Crystal  Symmetry  System  Method  Remark  Result
Nb2NiSeS4(010) surface  No. 63  -  the study of adsorption in BEEF-vdW (on RPBE's structures)  -  standard deviation of the hydrogen adsorption energy over the BEEF-vdW ensemble 0.12 eV
Y7CoSe5  No. 36  -  r²SCAN  -  volume per atom 25 Å^3/atom
Hf3Ni2Zn3  No. 189  -  r²SCAN  -  electric field gradient (EFG) V_zz at hafnium nuclei 20.7 ×10²¹ V/m²; η of the EFG at Hf 0.41; Hf quadrupolar coupling magnitude 1686 MHz; highest NQR transition frequency for Hf 355 MHz; electric field gradient (EFG) V_zz at nickel nuclei 4.64 ×10²¹ V/m²; η of the EFG at Ni 0.00
C6H18FeHgN4Sb2Se5  No. 2  -  r2SCAN+rVV10  -  elastic tensor component C24 -2.9 GPa; elastic tensor component C25 -1.2 GPa; elastic tensor component C26 -4.7 GPa; elastic tensor component C34 1.5 GPa; elastic tensor component C35 1.6 GPa; elastic tensor component C36 2.9 GPa
As5P3  No. 156  +1% uniaxial strain along [11-20]  rVV10  without LO-TO splitting  highest Γ-point phonon frequency 371 1/cm
CsGdHgS3  No. 63  -  r2SCAN+rVV10  -  convex hull distance ΔE_hull 1 meV per atom; cohesive energy E_c 4.02 eV/atom; density 5.71 g/cm3; spin-orbit-corrected formation energy per atom -1.522 eV/atom
Cs2HgF4  No. 139  hole-type charge carriers  HSE06 with spin–orbit coupling  -  (PF/τ)_max (300 K) 24 ×10¹⁰ W/(m K² s); (PF/τ)_max (600 K) 51 ×10¹⁰ W/(m K² s); (PF/τ)_max (900 K) 68 ×10¹⁰ W/(m K² s)
YTl2InCl6  No. 146  -  AM05  -  volume per atom 34 Å^3/atom
C16H18O3  P21  -  r2SCAN+rVV10  -  mean net atomic charge of C from Bader analysis 0.14 e; mean net atomic charge of H from Bader analysis 0.07 e; mean net atomic charge of O from Bader analysis -1.17 e
Bi3InSn2Se8  No. 12  -  r2SCAN+rVV10  -  electron effective mass 0.18 m_0
InAlAsSb  No. 11  on the lattice of InAlPSb  mBEEF  -  electronic DOS in a window of about ±0.2 eV centered on the Fermi energy 0.326 states/eV per atom
Y4Ir3  R-3m  -  r²SCAN  -  Im ε_inter at ħω = 0.5 eV 37; Im ε_inter at ħω = 0.75 eV 25; Im ε_inter at ħω = 1 eV 27; Im ε_inter at ħω = 1.25 eV 32; Im ε_inter at ħω = 1.5 eV 28; Im ε_inter at ħω = 2 eV 18
PdCoO2(01-12) (R-3m)/BaTiO3(110) (P4mm) junction  -  -  r2SCAN+rVV10  this method failed a lab check: work of separation  ideal work of separation 0.92 J m-2
Ca3Mg  No. 221  -  HISS  -  volume per atom 38 Å^3/atom
CaAl2As2O7  No. 155  hole-type charge carriers  HSE06 with spin–orbit coupling  The holes are so heavy that they may hop rather than move in bands, which the calculation assumes  absolute Seebeck coefficient S(T = 300 K) at doping level N = 1e+18 cm⁻³ 755 μV/K; absolute Seebeck coefficient S(T = 300 K) at doping level N = 1e+19 cm⁻³ 557 μV/K; absolute Seebeck coefficient S(T = 300 K) at doping level N = 1e+20 cm⁻³ 361 μV/K; absolute Seebeck coefficient S(T = 300 K) at doping level N = 1e+21 cm⁻³ 179 μV/K
NaScAs2O7  C2  +2% biaxial strain in the (001) plane, other dimensions held  PBE0-1/3  -  calculated VBM–CBM gap 7.2 eV
Nb3Ti3Ge2Si  No. 189  -  r2SCAN+D3(BJ)+SOC  -  calculated VBM–CBM gap 0.0 eV
single-layer phosphorene/Ga(010) interface  -  -  r2SCAN+rVV10 with HSE06 band edges  the sheet didn't stay whole; this method failed a lab check: a barrier's change between two contacts, against spectra  electron barrier height 0.692 eV; hole barrier height 0.825 eV
SrCu2  No. 141  -  r²SCAN  -  resistivity–mean free path product along the worst axis 23.7 ×10⁻¹⁶ Ω m²
TaRuFeAl  No. 216  -  r2SCAN+rVV10  -  orientationally averaged effective hole mass (harmonic average) 0.395 m_0
Cs4U(SCN)8  No. 85  -  r2SCAN+rVV10  -  magnetisation μ_0M 0.031 T
YbPb  No. 123  -  r²SCAN  -  bulk elastic modulus 46 GPa
Ca3SnO(110) (Pm-3m)/GaSe(0001) (P63/mmc) heterointerface  -  -  r2SCAN+rVV10 with HSE06 band edges  -  valence band offset (film relative to the substrate) 1.92 eV; conduction band offset (film relative to the substrate) 0.36 eV
MgZr3  No. 69  -  r²SCAN  -  electronic DOS in a window of about ±0.4 eV centered on the Fermi energy 0.947 states/eV per atom; VRH shear modulus G 43.24 GPa; polycrystalline Young's modulus (Hill) 110.3 GPa; Poisson's ratio from the Hill-averaged bulk and shear moduli 0.275; aggregate compressional wave velocity V_P 5.032 km s⁻¹; transverse wave speed c_T in a polycrystalline solid 2.804 km s⁻¹
Mg2Pt3Ga  No. 166  -  r²SCAN  -  shear modulus G 68.2 GPa; Young's modulus E 178 GPa; Poisson coefficient 0.31; density 11.7 g/cm3; bulk modulus under hydrostatic loading 154 GPa; universal elastic anisotropy (A_U) 0.91
In0.1875Ga0.8125As0.1875Sb0.8125/GaSb on GaSb(001)  -  -  HSE06 with spin–orbit coupling  -  conduction band offset (second layer relative to the first layer) 0.296 eV; valence band offset (first layer relative to the second layer) -0.0506 eV; calculated band gap of the first layer 0.344 eV; calculated band gap of the second layer 0.589 eV
TbHo3S6  P21/m  Mg on Tb's site, in the growth that favours it most  r2SCAN with HSE06 band edges  further charges may be stable  formation energy in the +1 charge state with the Fermi level at the valence band maximum 1.27 eV; formation energy in the -1 charge state with the Fermi level at the valence band maximum 2.03 eV
CsICl2(01-12) (R-3m)/Ba3Nb2O8(0001) (R-3m) junction  -  -  r2SCAN+rVV10  -  ideal work of separation 0.221 J m-2; d_min (film–substrate) 3.24 Å; potential step due to the interface dipole 0.581 eV
Li3Cr2(CO3)2(PO4)2  No. 1  -  HSE  -  calculated E_g^dir 0.95 eV
F-43m SiGe(110) on C2/m PaOBr3(001)  -  -  r2SCAN+rVV10 with HSE06 band edges  -  valence band offset (film relative to the substrate) 1.97 eV; conduction band offset (film relative to the substrate) 0.17 eV
Sr4GeTe2  No. 9  -  r2SCAN+rVV10  -  density 4.75 g/cm3; decomposition energy ΔE_d (compound minus competing phases) 41 meV per atom; cohesive energy E_c 3.82 eV/atom
Mo(PO4)F  No. 12  -  r2SCAN+U and HSE06  -  static ε_r 8